Formula & Space group & System & Theory & Result & experimental value \\
\hline
K2Be5C3N8 & Pmm2 & compare: mixture & GGA-PBE & volume per atom (PBE) 14.18 Å^3/atom; energy of formation calculated with the PBE functional -0.656 eV atom⁻¹ & - \\
Mg2B2O5 & P-1 & - & r²SCAN & ρ 2.92 g/cm^3; E_hull (compound itself excluded from the hull) -21 meV atom⁻¹; E_coh per atom 6.18 eV atom⁻¹ & density = 2.92 g/cm³ (triclinic) \\
Na3VS4 & I-43m & temperature: 600, doping: 21 & r²SCAN & conductivity effective mass m*_c at 600 K for an electron concentration of 10²¹ cm⁻³ 1.64 m_0; N_v*K* (n-type, n = 10²¹ cm⁻³, T = 600 K) 1.5; doping-optimised n-type power factor along the most favourable axis at 600 K for a 10 fs scattering time 22.9 μW/(cm K²); hole conductivity effective mass at p = 10²¹ cm⁻³ and 600 K 1.13 m_0; N_v*K* at 600 K for a hole density of 10²¹ cm⁻³ 2.7; best-axis power factor S²σ at optimal hole doping at 600 K for a relaxation time of 10 fs 35.0 μW/(cm K²) & - \\
B20 PdAl & - & - & GGA-PBEsol & λ_ep 0.201; mean free path l_e of conduction electrons at 300 K 15.11 nm & - \\
La4AsO4I & P4/mmm & - & r2SCAN+rVV10 & volume per atom 21.9 Å^3/atom & - \\
BAlP2 & P-4m2 & - & DFT-LDA & effective mass of electrons 0.43 m_0 & - \\
Tm2O2Te & P-3m1 & - & r²SCAN & ΔE_f -3.21 eV atom⁻¹ & - \\
AuAg2In & P3m1 & - & SevenNet-0 (machine-learned potential) & stiffness matrix element C44 14.58 GPa; ν_H 0.440; longitudinal wave velocity of the polycrystalline aggregate 2.750 km/s; aggregate shear-wave velocity V_S 0.900 km/s; Debye temperature (elastic) 112.9 K & - \\
aluminum orthoarsenate (AlAsO4) & I-4 & - & r2SCAN+rVV10 & ΔE_f -2.18 eV atom⁻¹ & AlAsO4 (P3121): formation enthalpy = -1431.1 kJ/mol (298.15 K) \\
Nb2B3Cl & Cmcm & - & r2SCAN+rVV10 & ΔE_f -0.93 eV atom⁻¹ & - \\
Li6ZnO4 & P4_2/nmc & neutral V_O defect, 44-atom cell, from the pure elements & GGA-PBE & defect formation energy 5.25 eV & - \\
IrPS & Pca2_1 & - & GGA-PBE & K_0 189 GPa & - \\
L12 scandium trialuminide & Pm-3m & - & r²SCAN & electron-phonon resistivity at 300 K 6.3 μΩ cm & - \\
CdNiF4 & P2/c & - & r2SCAN+U & FM stabilisation energy against the most favourable competing order -3.7 meV per magnetic atom & - \\
NiRuAl2 & Fm-3m & - & GGA-PBEsol & volume per atom 12.5 Å^3/atom & - \\
NaSb(BO3)2 & R-3 & - & HSE06, on the structure from r2SCAN & HSE06 electronic dielectric constant 2.84 & - \\